[LDA] cubic In1 N1 (F-43m): cell volume V = 122.8 Å³, number of formula units Z = 4
[HSE] MgSnN2 (Pmc21): volume of the unit cell (Z = 2) = 110.2 Å³